hybrid DFT (HSE06) predicts that CrMoN2 (P4/mmm) (remark: doubtful; another spin order may be lower) has a magnetic moment of 0.90 μB/formula unit.

DFT (PBE) gives cubic CaCuH3 (No. 221) a net magnetic moment per f.u. of 0.00 Bohr magnetons.